Computed values

According to DFT-r2SCAN, Ce2YTiN5 (Cmc21) has a NN Ti–N separation of 1.88 Å, a NN Ce–N separation of 2.21 Å and a NN Y–N separation of 2.29 Å. According to DFT-HSE06, a (10-10)-oriented surface of dicesium cerium hexachloride (Cs2CeCl6) (P-3m1, #164) (top layer CsCl, then 2 Cl, from the bulk band edges) has a valence band maximum below the vacuum level of 7.36 eV. According to DFT-r2SCAN, MgCo4Ge6 (I-42m, #121) has a modulus of rigidity of 77.6 GPa, a tensile modulus of 197 GPa, a Poisson ratio (ν) of 0.27, a mass density of 7.22 g/cm3, a bulk modulus (K) of 142 GPa and an A^U of 0.63. At the r²SCAN+U level, MnPtAsO6 (C2/c, #15) (at a temperature of 300 K) shows a median mean free path of heat carriers of 51 nm, a median group speed of heat-conducting phonon modes of 3.3 km/s and a median phonon lifetime (heat-carrying modes) of 14 ps. At the r²SCAN+rVV10 level, Sn3Bi8 (P-1, #2) shows a theoretical Eg of 0.00 eV. At the DFT-r2SCAN level, NdMgSi2 (I41/amd, #141) shows a one-dimensional r.m.s. amplitude of vibration of neodymium atoms at 298 K of 0.077 Å, a one-dimensional r.m.s. amplitude of vibration of magnesium atoms at 298 K of 0.096 Å and a one-dimensional r.m.s. amplitude of vibration of silicon atoms at 298 K of 0.082 Å. According to DFT-r2SCAN, Ba2In2SnN4 (C2/m) has an E_form of -0.40 eV atom⁻¹. According to DFT-r2SCAN, Re on an AlAs(001) substrate has an interface energy E_int of 1.71 J/m^2. At the DFT-r2SCAN level, barium digermanide (BaGe2) (P-3m1, #164) shows an intraband plasma frequency of 1.62 eV, a Fermi velocity vF (rms) of 5.40 ×10⁵ m/s, a product of electrical resistivity ρ and carrier mean free path λ of 108 ×10⁻¹⁶ Ω m², an ωp,min of 1.03 eV, a largest principal value of ωp of 1.84 eV and a product of bulk resistivity and mean free path (ρ0λ) along the optimal axis of 84.9 ×10⁻¹⁶ Ω m². At the r²SCAN with spin–orbit coupling level, LaCuMgSe3 (P21/m, #11) (remark: The undoped crystal's own electrons and holes change the coefficient by 10 μV/K or more up to 10¹⁸ per cm³ at 900 K, and the second set's often at heavier doping and lower temperature too. Those values hang on the gap, and on giving electrons and holes the same relaxation time. r2SCAN usually makes a gap too narrow. HSE06 gives these bands a gap of 1.49 eV) shows a 600 K thermoelectric power (TEP) without doping of -374 uV/K and a 900 K thermoelectric power (TEP) without doping of -286 uV/K. According to DFT-HSE06, CoSn(SO4)2 (P-1, #2) has an optical dielectric constant of 3.12, an index of refraction of 1.77, an optical birefringence of 0.031, a reflectance R (hν < Eg) of 0.077 and an electronic polarisability of 15.5 Å³ per formula unit. At the r²SCAN with spin–orbit coupling level, barium trisulfide (BaS3) (P-421m, #113) shows an intrinsic charge-carrier density (ni, 900 K) of 4.3e+15 cm⁻³. According to DFT-PBEsol, SrHg4Ge3 (P4/mmm) has an E_form of -0.16 eV atom⁻¹. At the DFT-r2SCAN level, CoFeRhSe4 (P4122, #91) shows a Néel temperature TN of 189 K, a magnetic ordering temperature in the mean-field approximation of 250 K, a θCW of -232 K, a magnon bandwidth W of 37 meV, a maximum spin-wave velocity of 19 km/s and a slowest spin-wave velocity vsw of 15 km/s. According to DFT-HSE06, BaMgAsF (P4/nmm, #129) has a theoretical direct band gap of 2.199 eV. According to DFT-r2SCAN, LaPdCuSb2 (P4/nmm, #129) has a mass density of 8.18 g/cm3.